Computed values

SiCl2F3I (space group Cmce, No. 64); rVV10; hole conductivity effective mass (directional harmonic mean) 1.329 m_e
BaSn3O4 (space group P-62c, No. 190), Sn-119 Moessbauer spectrometry; r²SCAN; Sn Mössbauer isomer shift with respect to CaSnO3 or SnO2 2.47 mm/s; Sn quadrupole splitting 2.31 mm/s; zz component of the Sn electric-field-gradient tensor in its principal axis system -27.0 ×10²¹ V/m²; (V_xx − V_yy)/V_zz at the Sn site 0.47
Zn2Si2P2SbAs (space group C2, No. 5); vdW-DF-cx (remark: doubtful: it includes the strain energy of another functional's geometry); formation energy -0.12 eV/atom
Ta8CoSi3 (space group P422, No. 89); r²SCAN; theoretical density 13.84 g cm⁻³; decomposition energy (negative if stable) -13 meV atom⁻¹; E_coh per atom 7.40 eV/atom; DOS at the Fermi level 0.75 per eV per atom
BaLa2O4 (space group Cmcm, No. 63), +1.5% uniaxial strain along [100]; r²SCAN; effective mass of electrons 0.77 m_e
La3Pt4Zn4 (space group Immm, No. 71); r²SCAN; La-5d N(E_F) per eV per La atom 0.78; La-4f N(E_F) per eV per La atom 0.10; Pt-5d N(E_F) per eV per Pt atom 0.14; Zn-3d N(E_F) per eV per Zn atom 0.008
Rb2MoS4 (space group Pnma, No. 62); r²SCAN+rVV10; computed energy gap 1.73 eV
AgGaAl2 (space group C2/c, No. 15); r²SCAN; mean Bader charge on silver atoms -0.87 e; mean Bader charge on gallium atoms -0.56 e; mean Bader charge on aluminum atoms 0.71 e
4H-AgI (space group P6_3mc, No. 186), freestanding sheet, 3 layers; r²SCAN+D3(BJ); cleavage energy 0.25 J/m^2
a-SiO2/NbPt interface; r²SCAN (remark: a learned potential made the glass); effective work function 4.260 eV; Φ_m,vac (separated metal slab) 4.273 eV; W_sep (unrelaxed) 1.182 J/m^2
Fe4RhPt4B (space group P1, No. 1); r²SCAN; average volume per atom 13.4 Å³ per atom
CaAu6Zn4 (space group P-6m2); r²SCAN; G 13.6 GPa; Young's modulus 39.0 GPa; Poisson ratio (ν) 0.44; theoretical density 12.5 g cm⁻³; bulk modulus 107 GPa; universal anisotropic index 1.4
CSe2 (space group Cmce, No. 64), at 4 GPa; rVV10; compression modulus 30 GPa
HgGeSe (space group P3m1, No. 156); PBEsol (remark: without LO-TO splitting); ω_max(Γ) 186 1/cm
SrMg2Al2 (space group I4/mmm, No. 139); r²SCAN; lightness (L*) 80; colour parameter a* 8; CIELAB yellow-blue coordinate b* 4; chroma in the CIE L*a*b* colour space 8
CaZn2 (space group Imma); HISS; density of electronic states g(E) within roughly 0.2 eV on either side of the Fermi level 0.389 states/eV per atom
CeU2O6 (space group P-3m1, No. 164); HSE06; computed band gap in one spin channel 5.34 eV
Ti2Fe2Zn (space group Immm, No. 71); r²SCAN+SOC; magnetocrystalline energy 0.015 meV per magnetic atom; magnetic hardness parameter 1.21; BH_max limit 12 kJ/m³; spin magnetization 0.24 T
InSbS2 (space group P4/mmm, No. 123); MACE-MPA-0 (machine-learned potential); lowest ω_opt(Γ) (< 0 if imaginary) -138.7 1/cm
Ag2S2O5 (space group P2_1/c, No. 14); r²SCAN+rVV10; theoretical density 4.79 g cm⁻³; decomposition energy (negative if stable) 31 meV atom⁻¹; E_coh per atom 3.93 eV/atom
D019 WIr3 (space group P6_3/mmc, No. 194); r²SCAN; formation energy -0.37 eV/atom
Co3PdNi4 (space group R3m, No. 160), Au_Ni center (site 3 of 4), 25% Au; PBEsol+DMFT; maximum dynamically screened moment of a d shell in the paramagnetic state 1.682 μ_B; maximum short-time (τ = 0) d-shell moment 1.905 μ_B
Zr4NbMo12SbO48 (space group P3, No. 143); r²SCAN+rVV10; theoretical density 4.17 g cm⁻³; E_coh per atom 6.06 eV/atom
VRu2Ir (space group Ama2, No. 40); r²SCAN; mean Bader charge on vanadium atoms 1.24 e; mean Bader charge on ruthenium atoms -0.25 e; mean Bader charge on iridium atoms -0.74 e